r2SCAN run on LaAlTeO₆ (P312), temperature: 300 finished: lattice thermal conductivity along c at 300 K by the Boltzmann equation in r2SCAN = 7.24 W/(m K)